Computed values

| Crystal | Symmetry | Case | Theory | Remark | Result |
|---|---|---|---|---|---|
| diamond cubic Si | - | arsenic–phosphorus defect pair (As_Si–P_Si) | DFT-HSE06 | shallow levels aren't counted | q_max (most positive stable charge) 2 e; lowest stable charge state 0 e |
| monoclinic ZrO2 | P21/c | C on O's site next to Y on Zr's site | DFT-HSE06 | C_O–Y_Zr(+5) may not be converged; shallow levels aren't counted | q_max (most positive stable charge) 5 e |